Simulation summary

r²SCAN gives GdRhIn (space group No. 189) a DOS at the Fermi level of 0.61 per eV per atom.